We ran r2SCAN+rVV10 on tetragonal Bi2Eu2KRb in P4mm, No. 99 and found that its cell volume V is 262.7 Å³, its number of formula units Z is 1 and its volume per atom is 43.79 Å³.